Simulation summary

Crystal	Symmetry	Case	Theory	Remark	Result
PbZr3	P63/mmc	-	DFT (PBEsol)	-	lowest zone-center optical phonon frequency (negative if imaginary) 42.07 1/cm
γ-Ge3N4	Fd-3m	+2% uniaxial strain along [001], other dimensions held	Hartree-Fock	-	lowest zone-center optical phonon frequency (negative if imaginary) 157.4 1/cm
SnCl3	C2/m	at 4 GPa	PBEsol+D3	doubtful: the cells may differ in a second way, such as a distortion that only some of them made, so their differences needn't come from the stated change	lowest zone-center optical phonon frequency (negative if imaginary) -27.71 1/cm
Ga2AlAsSb2	I-4m2	-	hybrid DFT (HSE06)	-	lowest zone-center optical phonon frequency (negative if imaginary) 60.16 1/cm
CdZn2STe2	I-4m2	-1.5% uniaxial strain along [001]	MACE-MPA-0 (machine-learned potential)	-	lowest zone-center optical phonon frequency (negative if imaginary) 35.66 1/cm
Zr3N2	R-3m	-	DFT (PBEsol)	-	lowest zone-center optical phonon frequency (negative if imaginary) 94.14 1/cm
Ni3N	P-6m2	on the lattice of Mn3N	DFT (PBEsol)	-	lowest zone-center optical phonon frequency (negative if imaginary) 121.5 1/cm
Sb2SSeTe	P21/m	-	rVV10	-	lowest zone-center optical phonon frequency (negative if imaginary) 29.04 1/cm
MgTa2O6	Imm2	-	DFT (r2SCAN)	-	lowest zone-center optical phonon frequency (negative if imaginary) 77.32 1/cm
PbCuAsO4	P-1	under biaxial strain of -1.5% in the (001) plane	DFT (PBEsol)	-	lowest zone-center optical phonon frequency (negative if imaginary) 52.94 1/cm; direction-averaged optical dielectric constant 4.879; directionally averaged long-wavelength refractive index 2.209
Be2HgCd2Se5	R3m	-	SevenNet-0+D3(BJ) (machine-learned potential)	-	lowest zone-center optical phonon frequency (negative if imaginary) 15.89 1/cm
CsGeF3	R3c	-	DFT (PBEsol)	-	lowest zone-center optical phonon frequency (negative if imaginary) 47.63 1/cm; direction-averaged optical dielectric constant 2.600; directionally averaged long-wavelength refractive index 1.613; birefringence Δn (n_e − n_o) 0.007
Sc2RuPd	P4/mmm	on the lattice of Sc2RuNi	PET-OMat-S (machine-learned potential)	-	lowest zone-center optical phonon frequency (negative if imaginary) 136.7 1/cm
ordered AlSe0.5S0.5	P3m1	-	MACE-MPA-0+D3(BJ) (machine-learned potential)	-	lowest zone-center optical phonon frequency (negative if imaginary) 22.27 1/cm
ordered Cs0.2K0.8Cl	Immm	-	r²SCAN+D4	-	lowest zone-center optical phonon frequency (negative if imaginary) 37.14 1/cm; direction-averaged optical dielectric constant 2.282; directionally averaged long-wavelength refractive index 1.511
IrLaGe3	I4mm	-	DFT (r2SCAN)	-	lowest zone-center optical phonon frequency (negative if imaginary) 92.76 1/cm
LaSeO3F	P-1	under uniaxial strain of -3% in the [001] direction	DFT (r2SCAN)	-	lowest zone-center optical phonon frequency (negative if imaginary) 42.35 1/cm; direction-averaged optical dielectric constant 2.885; directionally averaged long-wavelength refractive index 1.699
AlB2-type VB2	P6/mmm	shear strain of +3% between the [0001] and [1-100] directions	DFT (r2SCAN)	-	lowest zone-center optical phonon frequency (negative if imaginary) 450.5 1/cm
ordered Hg0.6Zn0.4Te	I-4m2	under uniaxial strain of +2.4% in the [001] direction	Stillinger-Weber (force field)	-	lowest zone-center optical phonon frequency (negative if imaginary) 30.82 1/cm
CoNiGeSi3	R3m	-	SevenNet-l3i5 (machine-learned potential)	-	lowest zone-center optical phonon frequency (negative if imaginary) 83.22 1/cm
fluorite-type Al2Pt	-	under uniaxial strain of +2.4% in the [111] direction	DFT (PBEsol)	-	lowest zone-center optical phonon frequency (negative if imaginary) 228.0 1/cm
HfRhNiCu	Pmmm	+0.8% biaxial strain in the (001) plane	PET-OMat-S (machine-learned potential)	-	lowest zone-center optical phonon frequency (negative if imaginary) 129.0 1/cm
Ba2GeSe4	Ama2	under biaxial strain of -2.4% in the (001) plane	DFT (r2SCAN)	-	lowest zone-center optical phonon frequency (negative if imaginary) 32.81 1/cm; direction-averaged optical dielectric constant 5.402; directionally averaged long-wavelength refractive index 2.324
TiCuZnGe	Pmmm	-	PET-OMAD-S (machine-learned potential)	-	lowest zone-center optical phonon frequency (negative if imaginary) 119.7 1/cm